At the r2SCAN level, RbNbB2O6 [Pmn2_1] shows a cell volume V (Z = 2) of 281.4 Å³. According to PET-MAD-S 1.6+D3(BJ) (machine-learned potential), Re3Se4Cl [P-1] has a unit-cell volume (Z = 2) of 354.2 Å³ and a volume per atom of 22.14 Å³. At the r2SCAN+rVV10 level, YMo6Te8 [R-3] shows a conventional cell volume (hexagonal axes) of 1098 Å³ and a number of formula units Z of 3. At the PBEsol level, PbCdSTe [R3m] shows a unit cell volume (hexagonal axes) of 375.5 Å³ and a number of atoms in the cell of 12. At the r2SCAN level, Fe2O [P-3m1] shows a unit-cell volume of 31.44 Å³ and a number of formula units Z of 1. According to r2SCAN+rVV10, FrRb2As [Cmcm] has a cell volume (16 atoms) of 762.9 Å³. According to r2SCAN, B3 beryllium telluride has a volume of the conventional unit cell (Z = 4) of 181.0 Å³. According to rev-vdW-DF2, MgYCu2Ga2 [P-3m1] has a unit cell volume of 104.4 Å³, a number of formula units Z of 1 and a volume per atom of 17.40 Å³. According to r2SCAN, Ti3Mo2Al [P4/mmm] has a volume of the unit cell (6 atoms) of 95.99 Å³. According to r2SCAN, Hf2ZrN2 [R-3m] has a unit cell volume (hexagonal axes) of 211.1 Å³, a number of formula units Z of 3 and a volume per atom of 14.07 Å³. According to PET-OMat-S (machine-learned potential), GaB2Al3As6 [P31m] has a unit cell volume of 241.7 Å³ and a number of formula units Z of 1. At the revPBE+D3(BJ) level, KCdCl3 (potassium cadmium trichloride) [Pm-3m] shows a unit cell volume of 143.0 Å³, a number of formula units Z of 1 and a volume per atom of 28.60 Å³. According to SevenNet-0 (machine-learned potential), nitratine (sodium nitrate) [R-3c] has a volume of the conventional unit cell (hexagonal axes, Z = 6) of 391.2 Å³. According to r2SCAN+rVV10, Ag4P2S7 [C2/c] has a unit cell volume of 1077 Å³ and a number of formula units Z of 4. At the r2SCAN level, NaIn7As6Te2 [P-4m2] shows a conventional cell volume (16 atoms) of 491.4 Å³. According to PBEsol, Cd4MgSe5 [R-3m] has a unit cell volume (hexagonal axes) of 657.3 Å³ and a number of formula units Z of 3. According to optB88-vdW, LuNb2Al4 [I4/mmm] has a volume of the unit cell (14 atoms) of 255.8 Å³. According to HSE06, LaGaTeSe [Pmc2_1] has a unit-cell volume (8 atoms) of 214.1 Å³ and a volume per atom of 26.76 Å³. According to PBEsol, AlBP2 [P-4m2] has a unit cell volume of 62.82 Å³ and a number of atoms in the cell of 4. At the optB86b-vdW level, Sb2Se3 [P-3m1] shows a unit cell volume (5 atoms) of 138.8 Å³. According to r2SCAN+SOC, WMoIrAg [Pmm2] has a volume of the conventional unit cell (Z = 2) of 124.2 Å³. At the r2SCAN level, CaY5N6 [C2/m] shows a unit cell volume (24 atoms) of 354.0 Å³. At the r2SCAN+rVV10 level, Pb3Sn3Se2S4 [P1] shows a unit cell volume (Z = 1) of 325.6 Å³. According to HSE06, Y2PtSi [Amm2] has a unit cell volume (8 atoms) of 178.2 Å³. According to r2SCAN, Au4Zn3 [I4/mmm] has a unit-cell volume (Z = 2) of 227.9 Å³. According to PET-OMAD-S (machine-learned potential), TiIrCu [Cmcm] has a unit cell volume (12 atoms) of 170.0 Å³. At the r2SCAN level, Mo2Au2CO2 [R-3m] shows a volume of the unit cell (hexagonal axes, 42 atoms) of 541.4 Å³. At the PBEsol level, Sr3Pd3Ga2Sn [Imm2] shows a unit-cell volume (36 atoms) of 800.7 Å³. According to PBEsol, VMoIr10 [Imm2] has a cell volume (24 atoms) of 336.7 Å³. At the r2SCAN level, WAlO4 [Immm] shows a unit-cell volume of 488.6 Å³, a number of formula units Z of 8 and a volume per atom of 10.18 Å³. According to r2SCAN+rVV10, SrNiBi3 [Pmn2_1] has a volume of the unit cell of 278.0 Å³ and a number of formula units Z of 2. According to SevenNet-l3i5 (machine-learned potential), InGaSb2 [R3m] has a unit-cell volume (hexagonal axes) of 801.7 Å³ and a number of formula units Z of 6.